According to DFT-r2SCAN, MnZn4OS4 in Cm, monoclinic (at 300 K) has a median mean free path of heat carriers of 140 nm, a median phonon group velocity (heat-carrying modes) of 2.8 km s⁻¹ and a median τ of heat-carrying phonons of 49 ps.
At the r2SCAN+rVV10 level, NaC6O2Br4 in P21/c (at 300 K) shows a median mean free path of heat carriers of 5.2 nm, a median phonon group velocity (heat-carrying modes) of 1.4 km s⁻¹ and a median τ of heat-carrying phonons of 4.0 ps.
At the DFT-r2SCAN level, FeAsS in P21/c, monoclinic (at 600 K) shows a median mean free path of heat carriers of 38 nm, a median phonon group velocity (heat-carrying modes) of 4.0 km s⁻¹ and a median τ of heat-carrying phonons of 9.2 ps.
According to r2SCAN+rVV10, SbBO3 in P21/c, monoclinic (at 300 K) has a median mean free path of heat carriers of 12 nm, a median phonon group velocity (heat-carrying modes) of 2.3 km s⁻¹ and a median τ of heat-carrying phonons of 4.9 ps.
At the r2SCAN+U level, FeScIn2O6 in R3 (at 600 K) shows a median mean free path of heat carriers of 37 nm, a median phonon group velocity (heat-carrying modes) of 3.4 km s⁻¹ and a median τ of heat-carrying phonons of 8.7 ps.
According to DFT-r2SCAN, β-OsP4 in P-1 (at 600 K) has a median mean free path of heat carriers of 88 nm, a median phonon group velocity (heat-carrying modes) of 4.0 km s⁻¹ and a median τ of heat-carrying phonons of 20 ps.
According to DFT-r2SCAN, α-quartz GeO2 (at 300 K) has a median mean free path of heat carriers of 36 nm, a median phonon group velocity (heat-carrying modes) of 2.6 km s⁻¹ and a median τ of heat-carrying phonons of 12 ps.
At the r2SCAN+U level, SnCoO3 in R-3, rhombohedral (at 600 K) shows a median mean free path of heat carriers of 32 nm, a median phonon group velocity (heat-carrying modes) of 3.2 km s⁻¹ and a median τ of heat-carrying phonons of 7.7 ps.
At the r2SCAN+rVV10 level, high-pressure monoclinic NbS3 (at 300 K) shows a median mean free path of heat carriers of 51 nm, a median phonon group velocity (heat-carrying modes) of 2.6 km s⁻¹ and a median τ of heat-carrying phonons of 17 ps.
According to r2SCAN+rVV10, PuBr3-type NdBr3 (at 600 K) has a median mean free path of heat carriers of 6.0 nm, a median phonon group velocity (heat-carrying modes) of 1.6 km s⁻¹ and a median τ of heat-carrying phonons of 3.7 ps.
At the r2SCAN+rVV10 level, Ba2AlGeP in P21/m (at 600 K) shows a median mean free path of heat carriers of 12 nm, a median phonon group velocity (heat-carrying modes) of 1.8 km s⁻¹ and a median τ of heat-carrying phonons of 6.1 ps.
According to r2SCAN+rVV10, KSmS2 in R-3m (at 300 K) has a median mean free path of heat carriers of 23 nm, a median phonon group velocity (heat-carrying modes) of 2.3 km s⁻¹ and a median τ of heat-carrying phonons of 10 ps.